Calculated properties

At the r2SCAN level, Sc3Ga2Al4 in C2/m shows an elastic shear modulus of 69.2 GPa, an E-modulus of 165 GPa, a ν of 0.19, a D_calc of 3.94 g/cm^3, a bulk modulus B of 88.0 GPa and a Ranganathan–Ostoja-Starzewski anisotropy index of 0.32.

According to r2SCAN, C on Si's site next to Mg on Si's site in 4H-SiC in P63mc has an Eb ((C_Si-Mg_Si)[+1] from C_Si[0] + Mg_Si[+1], energy cost of separating the pair) of 0.48 eV, an Eb ((C_Si-Mg_Si)[0] from C_Si[0] + Mg_Si[0], energy cost of separating the pair) of 0.47 eV, an Eb ((C_Si-Mg_Si)[−1] from C_Si[0] + Mg_Si[−1], energy cost of separating the pair) of 0.42 eV and an Eb ((C_Si-Mg_Si)[−2] from C_Si[0] + Mg_Si[−2], energy cost of separating the pair) of 0.06 eV.

According to r2SCAN, Os-189 Moessbauer spectrometry of CeCoOs in Imma has an Os isomer shift relative to a ¹⁸⁹Ir source of -1.68 mm/s.

At the r2SCAN level, the (02-21) surface of Nb4V3Mn11 in P-3m1 shows a surface energy per unit area of 2.16 J/m².

According to r2SCAN, TaNb6 in I4/mmm has a density of states within about 0.2 eV of the Fermi energy of 1.469 states/eV per atom.

At the HSE06 level, IrCo2AgAl4 in C2/m (C2/m order) (remark: doubtful: it includes the strain energy of another functional's geometry) shows an enthalpy of formation of -0.41 eV per atom.

At the r2SCAN+U level, YbPuGe2O7 in C2 shows a number of electrons in occupied 2p states per O atom of 4.9 and a centroid of the occupied O 2p PDOS (EF = 0) of -4.49 eV.

At the BLYP level, Au2AgZn in P4/mmm (at 12 GPa) (remark: doubtful: it relaxed to a cell whose proportions differ from the given one's by over 8%) shows a lowest ω_opt(Γ) (< 0 if imaginary) of 80.93 cm^-1.

At the r2SCAN level, Ca2Pd3Ga4Al in P-4m2 shows a C11 of 107 GPa, a C12 of 63.4 GPa, a C13 of 82.1 GPa, a C33 of 136 GPa, a C44 of 31.0 GPa and a C66 of 26.2 GPa.

At the HSE06 level, the S vacancy (V_S) in AgCuCdSiS4 in I-4 shows a (+2/0) level relative to the valence band maximum of 0.42 eV, a (+2/0) level's depth below the conduction band minimum of 1.70 eV, a (0/−1) level relative to the valence band maximum of 1.97 eV and a (0/−1) level's depth below the conduction band minimum of 0.15 eV.

At the r2SCAN+rVV10 level, the (10-1) Ti5NbC3 surface in C2/m shows a work function Φ of 3.54 eV.

According to HSEsol, InAsS4 in I-4 has a V/N of 25.4 Å^3/atom.

According to PBEsol, Mg2Cd3S4Se in R3m (+0.75% biaxial strain in the (10-10) plane) has a lowest ω_opt(Γ) (< 0 if imaginary) of 26.54 cm^-1.

According to r2SCAN+rVV10, BaS in Pm-3m has an average Bader charge of Ba of 1.44 e and an average Bader charge of S of -1.44 e.

According to r2SCAN, Ca2Ag2Al3 in C2/m has a real part of the dielectric function at 633 nm of -7.6 and a dielectric loss factor ε″ at 633 nm wavelength of 17.

At the r2SCAN level, ZrRhGa in P-62m shows a per cent change in a-axis length for a unit-cell volume change of 1 per cent of 0.23 and a relative change in cell parameter c (%) for a relative volume change of 1% of 0.55.